CrPO4 (chromium orthophosphate) (Imma) by r2SCAN+U and HSE06 => clamped-ion dielectric permittivity ε(∞) 3.16, ionic contribution to the dielectric constant 3.04, refractive index 1.78, refractive index anisotropy (Δn) 0.081, reflectance in the transparent region below the gap 0.078, electronic polarizability 7.11 Å³ per formula unit